Compound & Symmetry & Functional & Result \\
\hline
AgCd2NbF6 & P-31m, no. 162 & r²SCAN+rVV10 & cell volume 153.7 Å³; number of formula units Z 1; volume per atom 15.37 Å³ \\
P2I7O6Cl5 & P1 & r²SCAN+D4 & cell volume 604.4 Å³; number of formula units Z 1 \\
Li2PbO3 & C2/c, no. 15 & HSE06 & cell volume (48 atoms) 517.4 Å³ \\
Ga3AlN4 & R3m & PBE0 & cell volume (hexagonal axes) 266.9 Å³; number of formula units Z 3 \\